Simulation summary

Si16C15N in Cm; HSEsol; conventional cell volume (Z = 4) 1304 Å³
Zr4H7O in P-43m; MACE-MPA-0 (machine-learned potential); unit cell volume 115.1 Å³; number of formula units Z 1; volume per atom 9.588 Å³
Mg2LaY3 in P4/mmm; HSE06 hybrid DFT; volume of the unit cell 184.4 Å³; number of atoms in the cell 6
Ti2TaCu6 in P6/mmm; PET-MAD-S 1.6 (machine-learned potential); cell volume V 119.5 Å³; number of atoms in the cell 9
discandium carbide (Sc2C) in Fd-3m; PET-OMAD-S (machine-learned potential); volume of the unit cell (48 atoms) 825.1 Å³
PtB in P-3m1; r2SCAN meta-GGA; unit-cell volume (Z = 2) 46.44 Å³
MgNi2O4 in Imma; r2SCAN meta-GGA; unit cell volume 275.8 Å³; number of formula units Z 4
Mg3La3Sc3CdIn2 in Imm2; HSE06 hybrid DFT; volume of the conventional unit cell (Z = 2) 639.4 Å³
ThCuSn in Imm2; r2SCAN meta-GGA; unit-cell volume (12 atoms) 286.4 Å³
Ag2H in P-3m1; PBE+D3; unit cell volume (3 atoms) 36.79 Å³
GaIn4As3Bi2 in R3m; HSEsol; cell volume (hexagonal axes) 900.7 Å³; number of formula units Z 3
SnGeN2 in P2_1/c; SevenNet-0 (machine-learned potential); volume of the unit cell (16 atoms) 267.8 Å³
Cs3Sn2Br9 in P3m1; r2SCAN+rVV10; unit cell volume (Z = 1) 502.3 Å³
WCu2 in P6/mmm; DFT-LDA; volume of the conventional unit cell 37.18 Å³; number of atoms in the cell 3
Lu7MgW4O24 in P1; r2SCAN+U; unit cell volume (36 atoms) 425.9 Å³; volume per atom 11.83 Å³
Mg4Pt5Sb4 in R3m; r2SCAN meta-GGA; volume of the unit cell (hexagonal axes) 772.2 Å³; number of atoms in the cell 39; volume per atom 19.80 Å³